At the r2SCAN level, Cs2CuMnCl6 (space group I4/mmm) shows a bulk modulus of 24 GPa.
At the r2SCAN with spin–orbit coupling level, mobile holes (h⁺) in orthorhombic MgZnPtO4 (space group Imma) shows a Seebeck coefficient at 600 K (doping 1e+18 per cm³) of 673 μV/K, a Seebeck coefficient at 600 K (doping 1e+19 per cm³) of 475 μV/K, a Seebeck coefficient at 600 K (doping 1e+20 per cm³) of 280 μV/K and a Seebeck coefficient at 600 K (doping 1e+21 per cm³) of 112 μV/K.
At the r2SCAN+rVV10 level, amorphous Al0.52Si0.35Hf0.13OxNy (N/(N+O) = 0.5) (remark: a learned potential made the glass) shows a Cahill-Pohl minimum thermal conductivity at 300 K of 1.3 W/(m K), a Cahill-Pohl minimum thermal conductivity at high temperature of 1.7 W/(m K), a longitudinal speed of sound of 7.39 km/s and a transverse speed of sound of 4.08 km/s.
At the PBE0 level, rhombohedral Cs2Pb3Po(CO3)2F2 (space group R3m) shows a formation energy of -1.61 eV/atom.